{"compound": "FeMnNbTa", "space_group": "F-43m", "method": "r2SCAN", "absorptive part of the interband relative permittivity at 0.5 eV": 67, "absorptive part of the interband relative permittivity at 0.75 eV": 46, "absorptive part of the interband relative permittivity at 1 eV": 36, "absorptive part of the interband relative permittivity at 1.25 eV": 30, "absorptive part of the interband relative permittivity at 1.5 eV": 32, "absorptive part of the interband relative permittivity at 2 eV": 34}
{"compound": "Ga3AlP3Sb", "space_group": "R3m", "method": "HSE06", "computed largest eigenvalue gap in the neighborhood of the Fermi level [eV]": 0.566, "computed ε(lowest unoccupied) − ε(highest occupied) [eV]": 0.566}
{"compound": "gadolinium(III) hydroxide", "space_group": "P63/m", "method": "r2SCAN", "main component Vzz of the EFG tensor at Gd [×10²¹ V/m²]": -7.74, "electric field gradient asymmetry η at the gadolinium nucleus": 0.00, "absolute value of the nuclear quadrupole coupling constant of gadolinium [MHz]": 238, "highest NQR transition frequency for Gd [MHz]": 119, "main component Vzz of the EFG tensor at O [×10²¹ V/m²]": 12.8, "electric field gradient asymmetry η at the oxygen nucleus": 0.05}
{"compound": "Co4Nb4Si7", "space_group": "I4/mmm", "method": "r2SCAN", "absorptive part of the interband relative permittivity at 3 eV": 14, "absorptive part of the interband relative permittivity at 5 eV": 12}
{"compound": "double perovskite ReCoSr2O6", "method": "PBEsol", "maximum atom-resolved spin moment [Bohr magnetons]": 2.324}
{"compound": "Rh3Ca2O8", "space_group": "C2/m", "system": "(100) facet, terminated by Ca over 4 O, from the bulk band edges", "method": "HSE06", "surface EA [eV]": 3.76}
{"compound": "C7H7LiO4", "space_group": "P21/c", "method": "r2SCAN+rVV10", "minimum hydrogen–oxygen bond distance d_min [Å]": 0.98, "minimum hydrogen–carbon bond distance d_min [Å]": 1.08, "minimum carbon–oxygen bond distance d_min [Å]": 1.26, "NN C–C separation [Å]": 1.38, "minimum lithium–oxygen bond distance d_min [Å]": 1.88}
{"compound": "Pd2YB", "space_group": "P6222", "method": "r2SCAN", "crystal density [g/cm^3]": 8.02, "E_compound − E_competing phases [meV atom⁻¹]": 64, "E_coh [eV atom⁻¹]": 5.38, "electronic density of states at the Fermi level N(EF) [per eV per atom]": 0.21}
{"compound": "GaCo6Fe5", "space_group": "Cmmm", "system": "+0.75% shear strain between [001] and [010]", "method": "HSEsol", "net magnetic moment μ [μB/atom]": 2.08}
{"compound": "Sn4Au", "space_group": "I41/a", "method": "r2SCAN", "Au 5d PDOS at EF (states/eV/Au atom)": 0.11, "Sn 5s PDOS at EF (states/eV/Sn atom)": 0.11, "Sn 5p PDOS at EF (states/eV/Sn atom)": 0.40}
{"compound": "BiAg2SbSe4", "space_group": "Imma", "system": "Te at the Sb position (Te_Sb), in the growth that favours it most", "method": "r2SCAN with HSE06 band edges", "remark": "further charges may be stable", "energy of formation for net charge +1 with the electron chemical potential at the VBM [eV]": 0.05, "energy of formation for net charge 0 with the electron chemical potential at the VBM [eV]": 0.46, "energy of formation for net charge -1 with the electron chemical potential at the VBM [eV]": 1.18}
{"compound": "Ti2Ge", "space_group": "P63/mmc", "method": "r2SCAN", "cell volume per atom [Å³/atom]": 15.6}
{"compound": "Rh3Ru", "space_group": "Pm-3m", "method": "r2SCAN", "computed bandgap [eV]": 0.00}
{"compound": "KVS2O8", "space_group": "R-3", "method": "r2SCAN+U", "elastic shear modulus [GPa]": 26.1, "tensile modulus [GPa]": 59.2, "Poisson ratio": 0.13, "crystal density [g/cm^3]": 2.97, "hydrostatic bulk modulus [GPa]": 21.5, "AU": 2.8}
{"compound": "hexagonal Re(0001) on cubic LaSb(100)", "method": "r2SCAN+rVV10", "work of separation per unit area [J/m^2]": 2.26, "minimum distance across the interface d_min [Å]": 2.79, "work function of the film minus that of the substrate [eV]": 1.27}
{"compound": "ZrSe2S", "space_group": "P21/m", "system": "CB electrons", "method": "HSE06+SOC", "S at carrier concentration 1e+18 cm⁻³ and T = 300 K [uV/K]": -508, "S at carrier concentration 1e+19 cm⁻³ and T = 300 K [uV/K]": -314, "S at carrier concentration 1e+20 cm⁻³ and T = 300 K [uV/K]": -144, "S at carrier concentration 1e+21 cm⁻³ and T = 300 K [uV/K]": -45}
{"compound": "ScBeTlS3", "space_group": "Cmcm", "method": "r2SCAN shifted to the HSE06 gap", "refractive index na at 589 nm": 2.71, "refractive index at 589 nm for light polarized along b": 2.64, "real part of the refractive index for E ∥ c at 589 nm": 2.63}
{"compound": "YLa2C6", "space_group": "C2/m", "method": "r2SCAN", "La 5d PDOS at EF (states/eV/La atom)": 0.50, "La 4f PDOS at EF (states/eV/La atom)": 0.12, "Y 4d PDOS at EF (states/eV/Y atom)": 0.45, "C 2p PDOS at EF (states/eV/C atom)": 0.16}
{"compound": "KRhCdH6", "space_group": "P312", "method": "r2SCAN", "3p-projected electron count per K site in the occupied bands": 6.0, "occupied K 3p band center relative to the valence band maximum [eV]": -13.05, "4d-projected electron count per Rh site in the occupied bands": 8.4, "occupied Rh 4d band center relative to the valence band maximum [eV]": -1.64, "4d-projected electron count per Cd site in the occupied bands": 10, "occupied Cd 4d band center relative to the valence band maximum [eV]": -7.35}
{"compound": "NbHfSi2As2", "space_group": "P4mm", "method": "PBEsol", "remark": "without LO-TO splitting", "ω_max(Γ) [cm-1]": 390}
{"compound": "Ti(0001) bonded to Ta-terminated tungsten carbide-type TaN(10−12)", "method": "r2SCAN+rVV10", "remark": "this method failed its lab check", "interface separation energy [J/m^2]": 4.15, "W_adh (upper limit 2 × metal surface energy) [J/m^2]": 4.15, "wetting angle [deg]": 43}
{"compound": "FeTiTa4", "space_group": "C2/m", "method": "r2SCAN", "average DOS within approximately ±0.2 eV of the Fermi level [states/eV per atom]": 1.004, "electron spin polarization in an energy window around EF [%]": -4.00, "maximum atom-resolved spin moment [Bohr magnetons]": 1.550}
{"compound": "Au2BeI3Br", "space_group": "Cm", "method": "PBEsol", "crystal density [g/cm^3]": 6.491, "average nearest-neighbor distance [Å]": 2.411, "cell length a [Å]": 9.074, "unit-cell parameter b [Å]": 8.241, "cell parameter along the c axis [Å]": 7.425, "β angle of the conventional unit cell [deg]": 127.3}
{"compound": "orthorhombic gadolinium nickelate", "system": "(Gd_Ni + Ni_Gd) defect complex, charge: 0", "method": "r2SCAN+U", "formation energy of a pair of neighbouring anti-site defects [eV]": 3.50}